Calculated properties

KYPt2P2 (Pmm2) by PET-MAD-S 1.6 (machine-learned potential) => conventional cell volume (Z = 1) 123.6 Å³, volume per atom 20.60 Å³
C4H12Br4FeP (F-43m) by HSE06+D3 => volume of the unit cell (Z = 4) 1384 Å³